Computed values

r²SCAN predicts that Hf<sub>5</sub>CoAs<sub>3</sub> (Pnma, no. 62) has an elastic constant (C44) of 109 GPa, an elastic constant (C55) of 85.2 GPa and an elastic constant (C66) of 98.4 GPa.